Task: estimate the PBEsol0 result for Mg2GaBiO6 (R3, No. 146) ((10-10)-plane biaxial strain: -3%).
Answer: calculated min. direct gap 4.004 eV, elastic strain energy 20.24 meV per atom and half-trace of the in-plane stress tensor (compression negative) -10.14 GPa

Task: estimate the DSH result for Xe (Fm-3m, No. 225).
Answer: calculated min. direct gap 10.21 eV
In the lab, Xe (fcc, Fm-3m) shows a band gap of 9.3 eV.

Q: What does r²SCAN give for MgHg3ZnTe5 (R3m) (+2.4% uniaxial strain along [11-20], other dimensions held) (remark: doubtful: the gap is so narrow that the bands may be crossed or inverted)?
A: The calculated min. direct gap is 0.090 eV.

Task: estimate the HISS result for the CaZnAsH (11-20) surface (R-3m, No. 166) (6.1 Å slab).
Answer: calculated min. direct gap 2.139 eV

Task: estimate the HSE06 result for the Ba2CdB2O6 (100) surface (C2/m, No. 12) (8.5 Å slab).
Answer: calculated min. direct gap 4.080 eV

Task: estimate the HSE06 result for RbMg4SbBi2 (P4/mmm, No. 123).
Answer: calculated min. direct gap 1.313 eV

Task: estimate the HSE03 result for the ordered Hg0.2Zn0.8Te (100) surface (Imm2, No. 44) (8.7 Å slab).
Answer: calculated min. direct gap 2.117 eV

Q: What does r2SCAN+D3(BJ) give for LiNbO3-type ZnGeO3 (R3c, No. 161) (ε_[11-20] = -1%, uniaxial)?
A: The calculated min. direct gap is 2.468 eV.

Task: estimate the HSE06 result for Ga3Al2P4Sb (Imm2, No. 44).
Answer: calculated min. direct gap 1.578 eV

Task: estimate the r2SCANh result for Mg3BeTe4 (P-43m, No. 215).
Answer: calculated min. direct gap 3.486 eV

Task: estimate the r²SCAN result for 6H-SiC (P6_3mc, No. 186) ((10-10)-plane biaxial strain: +1%).
Answer: calculated min. direct gap 3.509 eV
As measured, unstrained SiC (cubic, F-43m) has a smallest direct gap of 6.0 eV (300 K).

Q: What does sX-LDA give for a sheet of Te2As2S (two layers, parallel, Te over Te)?
A: The calculated min. direct gap is 1.128 eV.

Task: estimate the PBEsol result for BeZnSeTe (Pmm2, No. 25) (ε_[001] = +2.4%, uniaxial).
Answer: calculated min. direct gap 1.356 eV

Q: What does evGW0@r2SCAN give for SnH2Br2 (C2/c, No. 15)?
A: The calculated min. direct gap is 6.187 eV.

Q: What does HISS give for MgCd2HgTe4 (P-42m, No. 111) (under 3 GPa pressure)?
A: The calculated min. direct gap is 1.990 eV.

Q: What does DSH give for ordered BaAs0.25P2.75 (P1, No. 1)?
A: The calculated min. direct gap is 2.288 eV.